First-principles data

## La$_{8}$SnBi$_{3}$Te$_{4}$ in R$\bar{3}$m, #166
r²SCAN+rVV10 results
mean Bader charge (La): 1.54 e
mean Bader charge (Sn): -1.83 e
mean Bader charge (Bi): -1.62 e
mean Bader charge (Te): -1.40 e

## RbMgCl$_{3}$·6H$_{2}$O in C2/c, #15
DFT (r2SCAN) results
mean Bader charge (Rb): 0.87 e
mean Bader charge (Mg): 1.79 e
mean Bader charge (O): -1.28 e
mean Bader charge (H): 0.62 e
mean Bader charge (Cl): -0.79 e

## VCo in Pm$\bar{3}$m, #221
DFT (r2SCAN) results
mean Bader charge (V): 0.92 e
mean Bader charge (Co): -0.92 e

## Y$_{3}$InSe in Pnma, #62
r²SCAN+rVV10 results
mean Bader charge (Y): 1.32 e
mean Bader charge (In): -2.22 e
mean Bader charge (Se): -1.75 e

## YPd$_{3}$Al$_{9}$ in R32, #155
DFT (r2SCAN) results
mean Bader charge (Y): 1.55 e
mean Bader charge (Al): 1.15 e

## Ba2PbOsO6 in P-1
DFT (r2SCAN) results
mean Bader charge (Ba): 1.60 e
mean Bader charge (Pb): 1.41 e
mean Bader charge (Os): 2.51 e
mean Bader charge (O): -1.19 e

## Cs2NaAuBr6 in I4/mmm
r²SCAN+rVV10 results
mean Bader charge (Cs): 0.87 e
mean Bader charge (Na): 0.86 e
mean Bader charge (Au): 0.60 e
mean Bader charge (Br): -0.53 e

## TlMgUBr$_{6}$ in P$\bar{3}$1c, #163
r²SCAN+U results
mean Bader charge (Tl): 0.75 e
mean Bader charge (Mg): 1.72 e
mean Bader charge (U): 2.03 e
mean Bader charge (Br): -0.75 e